Calculated properties

When ZrVS4 (zirconium vanadium sulfide) (space group P2/m, monoclinic) is calculated with rVV10, the electronic density of states near the Fermi level (within about 0.2 eV) is 0.551 states/eV per atom, the spin polarisation in the vicinity of the Fermi level is 93.77 %, the G_Hill is 26.18 GPa, the modulus of elasticity (Hill average) is 64.92 GPa, the maximum atom-resolved spin moment is 1.028 Bohr magnetons and the VRH Poisson's ratio is 0.240.
We ran DFT (r2SCAN) on intermetallic La8CoRuPt2 (space group P2/m, monoclinic) and found that its Fermi-level DOS including spin-orbit effects is 0.78 per eV per atom and its cohesive energy per atom with spin-orbit coupling (SOC) is 4.79 eV atom⁻¹.
We ran r2SCAN+rVV10 on Tl2PdSe2 (thallium palladium selenide) (space group Pbam, orthorhombic) and found that its Drude plasma frequency is 0.76 eV, its rms Fermi velocity ⟨v_F²⟩^(1/2) is 2.79 ×10⁵ m/s, its product of electrical resistivity ρ and carrier mean free path λ is 250 ×10⁻¹⁶ Ω m², its plasma frequency along the direction where it is lowest is 0.54 eV, its Drude plasma energy (maximum over directions) is 0.90 eV and its resistivity scaling figure of merit ρλ for the best axis is 184 ×10⁻¹⁶ Ω m².
When VHg3O2F6 (space group C2/m, monoclinic) is calculated with r2SCAN+U+rVV10, the absolute value of eQV_zz/h at the oxygen nucleus is 8.99 MHz and the highest pure quadrupole resonance frequency of oxygen is 2.69 MHz.
When the (111) surface of Heusler SnPd2Dy (terminated by half a plane of Sn, with Pd beneath) is calculated with DFT (r2SCAN), the outward relaxation of surface Sn atoms relative to the slab center is -0.18 Å.
We ran hybrid DFT (HSE06) on SrTaO2 (strontium tantalum oxide) (space group C2/m, monoclinic) and found that its atomic volume is 13.0 Å³/atom.
We ran DFT (r2SCAN) on CaY3S4 (calcium yttrium sulfide) (space group Pmmm, orthorhombic) and found that its reflectivity at 450 nm is 15 %, its reflectivity at 550 nm is 64 %, its reflectivity at 633 nm is 78 % and its reflectivity at 650 nm is 79 %.
When PbMgBiH (lead magnesium bismuth hydride) (space group P4/nmm, tetragonal) (lattice fixed to that of BaMgBiH) is calculated with DFT (r2SCAN), the lowest optical phonon frequency at Γ (imaginary shown as negative) is -463.2 cm⁻¹.
We ran DFT (r2SCAN) on intermetallic Hf2RhAu (space group C2/m, monoclinic) and found that its C46 is -34.7 GPa.
When CaSc2HfS6 (calcium scandium hafnium sulfide) (space group R3, rhombohedral) is calculated with DFT (r2SCAN) (remark: signs depend on the cell's orientation), the piezoelectric modulus e11 is -0.20 C/m2, the piezoelectric modulus e14 is 0.07 C/m2, the piezoelectric modulus e15 is -0.13 C/m2, the piezoelectric modulus e22 is -0.05 C/m2, the piezoelectric modulus e31 is -0.07 C/m2 and the piezoelectric modulus e33 is 0.15 C/m2.
When the (221) surface of SrO (space group Pm-3m) is calculated with DFT (r2SCAN), the valence band maximum below the vacuum level is 2.70 eV.
When PdZr2Te4 (space group C2/m) is calculated with r2SCAN+rVV10, the Bader volume averaged over Pd sites is 18.5 Å^3, the Bader volume averaged over Zr sites is 15.2 Å^3 and the Bader volume averaged over Te sites is 33.7 Å^3.
When K3BeF5 (potassium beryllium fluoride) (space group I4/mcm, tetragonal) is calculated with hybrid DFT (HSE06), the computed smallest direct gap is 8.64 eV and the computed E_g^SOC is 8.62 eV.
When intermetallic Nb5Mo3 (space group P4/mmm, tetragonal) is calculated with DFT (r2SCAN), the reflectivity at 450 nm is 59 %, the reflectivity at 550 nm is 59 %, the reflectivity at 633 nm is 61 % and the reflectivity at 650 nm is 61 %.
We ran DFT (r2SCAN) on BaPdSi (barium palladium silicide) (space group P213, cubic) and found that its ΔH_f is -0.81 eV atom⁻¹.
We ran DFT (r2SCAN) on KSbTe2 (space group Fd-3m) and found that its density is 4.86 g/cm³, its signed distance to the hull of all other phases (positive above) is 28 meV per atom and its cohesion energy is 2.57 eV atom⁻¹.